DFT results

When tetragonal NiY2Zn (space group P4/mmm, no. 123) is calculated with HISS, the elastic Debye temperature is 283.9 K.